{"compound": "Fe-Ni compound Fe5Ni3", "space_group": "No. 123", "method": "r2SCAN", "a* minus b* in the CIE L*a*b* colour space": -0.4}